DFT results

Heusler HfPd2Al (Fm-3m) (at 16 GPa) was studied in PET-OMAD-S (machine-learned potential), where its bulk modulus equals 230 GPa.